Calculated properties

Calculations on Mo3W2Nb3 (Immm) with PET-OMat-S (machine-learned potential) yield a conventional cell volume (16 atoms) of 267.7 Å³ and a volume per atom of 16.73 Å³.
Calculations on Mg2BaGe2 (I4/mmm) with PET-OMat-S (machine-learned potential) yield a cell volume (10 atoms) of 251.8 Å³.